Computed values

Within PBEsol+U+V (U and V by linear response), β-MnS in F-43m (element: Mn) is found to have a PBEsol+U+V max. site moment of 4.31 μB.